First-principles data

| Compound | Space group | Functional | Result |
|---|---|---|---|
| NbF5 | Pnma | r2SCAN+rVV10 | volume of the unit cell 362.4 Å³; number of formula units Z 4 |
| Ga7Ru(BF4)8 | P1 | r2SCAN0 | volume of the conventional unit cell (48 atoms) 708.0 Å³; volume per atom 14.75 Å³ |
| Y4Co4SiGe3 | I4mm | PET-OMat-S (machine-learned potential) | conventional cell volume (24 atoms) 433.6 Å³; volume per atom 18.07 Å³ |
| MgTi4C2S | P-6m2 | r²SCAN | unit cell volume (8 atoms) 112.3 Å³ |